Calculated properties

| crystal | symmetry | case | theory | phonon-limited resistivity at 300 K [μΩ cm] | mean free path of electrons at 300 K in r2SCAN, with any correction for spin-orbit coupling [nm] |
|---|---|---|---|---|---|
| YSc2Al9 | P4/mmm | spin-orbit: if heavy | phonons alone in r2SCAN, at 300 K | 7.46 | 19.8 |